monoclinic SrMo2O7 (P21/c) by r²SCAN → shear modulus of elasticity 16 GPa
cubic Li2RhGa (F-43m) by r²SCAN → shear modulus of elasticity 37.9 GPa, modulus of elasticity 99.8 GPa, ν 0.32, D_calc 5.91 g/cm^3, bulk modulus B 90.3 GPa, universal anisotropic index 2.1
WCrRh6 (P-6m2) by r²SCAN → shear modulus of elasticity 130 GPa, modulus of elasticity 338 GPa, ν 0.29, D_calc 12.8 g/cm^3, bulk modulus B 272 GPa, universal anisotropic index 0.23
trigonal Ba4FeRh2O9 (P321) by r²SCAN+U → shear modulus of elasticity 51.4 GPa, modulus of elasticity 134 GPa, ν 0.30, D_calc 6.56 g/cm^3, bulk modulus B 111 GPa, universal anisotropic index 0.40
orthorhombic SrCu6Al (Immm) by r²SCAN → shear modulus of elasticity 27.6 GPa, modulus of elasticity 73.3 GPa, ν 0.33, D_calc 6.31 g/cm^3, bulk modulus B 55.8 GPa, universal anisotropic index 3.7
orthorhombic CoNiIr (Imm2) by r²SCAN → shear modulus of elasticity 102 GPa, modulus of elasticity 268 GPa, ν 0.31, D_calc 14.2 g/cm^3, bulk modulus B 240 GPa, universal anisotropic index 1.7
NbBr4 (C2/m) by r²SCAN+rVV10 → shear modulus of elasticity 10.3 GPa, modulus of elasticity 26.2 GPa, ν 0.27, D_calc 4.77 g/cm^3, bulk modulus B 16.6 GPa, universal anisotropic index 2.6; vs lab value: NbBr4 (phase not stated): density = 4.72 g/cm³
tetragonal CuMnFeO4 (P4122) by r²SCAN+U → shear modulus of elasticity 63.5 GPa, modulus of elasticity 169 GPa, ν 0.33, D_calc 5.41 g/cm^3, bulk modulus B 169 GPa, universal anisotropic index 0.28
orthorhombic Li3Ba3Ag2 (Cmcm) by r²SCAN+rVV10 → shear modulus of elasticity 7 GPa, modulus of elasticity 19 GPa
monoclinic Ba5SnS6 (C2/m) by r²SCAN+rVV10 → shear modulus of elasticity 25.7 GPa, modulus of elasticity 65.4 GPa, ν 0.27, D_calc 4.41 g/cm^3, bulk modulus B 48.3 GPa, universal anisotropic index 1.3
orthorhombic MgAu2 (Pnma) by r²SCAN+rVV10 → shear modulus of elasticity 28 GPa, modulus of elasticity 78 GPa
hexagonal SrPdO3 (P63mc) by r²SCAN → shear modulus of elasticity 19.9 GPa, modulus of elasticity 54.6 GPa, ν 0.37, D_calc 5.77 g/cm^3, bulk modulus B 69.1 GPa, universal anisotropic index 29